Computed values

ZrRhSi (space group Pnma) by r²SCAN → states at the Fermi level per eV per atom of its element (Zr 4d) 0.90, states at the Fermi level per eV per atom of its element (Rh 4d) 0.53, states at the Fermi level per eV per atom of its element (Si 3p) 0.26
Ba3P6O6N8 (space group P-3), lanthanum at the barium position (LaBa), Wyckoff 1a, (x, y, z) = (0, 0, 0), μ_i fixed by the compound's decomposition products by r2SCAN with HSE06 band edges (remark: further charges may be stable) → formation energy with Fermi level at valence band top (charge 0) 2.60 eV, formation energy with Fermi level at valence band top (charge -1) 5.21 eV
C10H16Ag2I4N4 (space group P-1) by r2SCAN+rVV10 → field gradient Vzz (Ag) 3.54 ×10²¹ V/m², field gradient's asymmetry (Ag) 0.28
C5H16N2O10P2 (space group P-1) by rVV10 → theoretical smallest direct gap 4.247 eV
rocksalt MgSe by HSEsol → highest zone-centre vibration of the computed cell 332.5 cm⁻¹
WSi2 on diamond(111) by r2SCAN with HSE06 band edges (remark: this method failed its lab check) → electron barrier 4.31 eV, hole barrier 0.99 eV
ordered Hf0.25Zr0.75N (space group P-3m1) by revTPSS → theoretical band gap 0.00 eV
RuB (space group P6_3/mmc) by PET-OMAD-S (machine-learned potential) → formation energy -0.25 eV/atom
V5P2N (space group Pbam) by r²SCAN → reflectance (450 nm) 57 %, reflectance (550 nm) 59 %, reflectance (633 nm) 60 %, reflectance (650 nm) 60 %
Sc2RhGa (space group Fm-3m) by r²SCAN → states at the Fermi level per eV per atom of its element (Sc 3d) 0.46, states at the Fermi level per eV per atom of its element (Rh 4d) 0.47, states at the Fermi level per eV per atom of its element (Ga 4s) 0.041, states at the Fermi level per eV per atom of its element (Ga 4p) 0.35
alpha-SnSe (space group Pnma) by HSE06 + spin-orbit coupling → undoped Seebeck coefficient (600 K) -252 μV/K, undoped Seebeck coefficient (900 K) -238 μV/K
La(CN2)F (space group Cmcm), F 1s core level, reference: LiF, in space group 225 by r²SCAN → binding energy shift 1.46 eV, initial state part of the shift 3.10 eV, screening part of the shift -1.65 eV
Na2ScPSe2S2 (space group P2/m) by PET-MAD-S 1.6 (machine-learned potential) (remark: without LO-TO splitting) → highest zone-center phonon frequency 340 cm-1
Ba5In2Sb6 (space group Pbam) by r2SCAN+rVV10 → elastic constant (C11) 67.7 GPa, elastic constant (C12) 17.8 GPa, elastic constant (C13) 18.1 GPa, elastic constant (C22) 55.3 GPa, elastic constant (C23) 23.7 GPa, elastic constant (C33) 65.5 GPa
diamond(110) contacted by V3Si by r²SCAN → interface energy 3.13 J/m²
AuCu2Zn (space group I4/mmm) by PBEsol → phonon-limited resistivity at 300 K 4.0 μΩ cm